Simulation summary

1. Ga2TeS2 in Cc, Mg on Ga's site, site 4a at 0.15 0.41 0.48: DD-RSH-CAM (remark: further charges may be stable) charge-state transition level (1+/0) referenced to the VBM 0.22 eV, charge-state transition level (1+/0) under the CBM 2.68 eV, charge-state transition level (0/1-) referenced to the VBM 0.54 eV, charge-state transition level (0/1-) under the CBM 2.36 eV